Compound	Symmetry	Theory	Remark	Result
KMn$_{4}$As$_{3}$	P4/mmm, tetragonal	optPBE-vdW	doubtful: it relaxed to a cell whose proportions differ from the given one's by over 8%	unit cell volume (Z = 1) 151.1 Å³
W$_{3}$NbSSe$_{7}$	P3m1, trigonal	GFN1-xTB (tight binding)	-	conventional cell volume (12 atoms) 219.5 Å³; volume per atom 18.29 Å³
Hf4PdC3	P63/mmc	DFT (r2SCAN)	-	conventional cell volume 225.3 Å³; number of formula units Z 2; volume per atom 14.08 Å³
MgHgGe$_{2}$As$_{4}$	I-4, tetragonal	GAM	-	unit-cell volume 432.3 Å³; number of atoms in the cell 16
orthorhombic perovskite LuCoO$_{3}$	-	DFT (r2SCAN)	-	volume of the conventional unit cell (20 atoms) 198.2 Å³; volume per atom 9.910 Å³
AgZn$_{2}$Ga	R3m, rhombohedral	PET-MAD-S 1.6 (machine-learned potential)	-	cell volume (hexagonal axes, Z = 3) 189.2 Å³; volume per atom 15.77 Å³
PbZrS$_{2}$F$_{2}$	P4mm, tetragonal	DFT-PBEsol	-	unit-cell volume 100.6 Å³; number of formula units Z 1
Ti2SSeTe2	Pm	rVV10	-	volume of the conventional unit cell 148.2 Å³; number of atoms in the cell 6
Mn$_{3}$Co$_{2}$NiSi$_{6}$	Cmmm, orthorhombic	DFT (r2SCAN)	doubtful	unit cell volume (24 atoms) 313.6 Å³; volume per atom 13.07 Å³
Sc3Pt2Ga	Immm	DFT-PBEsol	-	unit-cell volume (Z = 2) 219.1 Å³; volume per atom 18.26 Å³
infinite-layer SrCuO2	P4/mmm	LDA+U	-	volume of the unit cell 50.17 Å³; number of atoms in the cell 4
InSbSe	Pm, monoclinic	r2SCAN+D3(BJ)	-	conventional cell volume 201.0 Å³; number of formula units Z 2
Ti$_{2}$N	R-3m, rhombohedral	PET-MAD-S 1.6 (machine-learned potential)	-	cell volume V (hexagonal axes) 112.1 Å³; number of atoms in the cell 9; volume per atom 12.45 Å³
Ta$_{2}$VFe$_{3}$	R-3m, rhombohedral	DFT (r2SCAN)	doubtful	unit cell volume (hexagonal axes) 247.6 Å³; number of atoms in the cell 18
NbCo$_{2}$Au	Fm-3m, cubic	r2SCAN+rVV10	-	unit cell volume (Z = 4) 224.2 Å³
HfPtSi	F-43m, cubic	DFT (r2SCAN)	-	cell volume V 222.8 Å³; number of formula units Z 4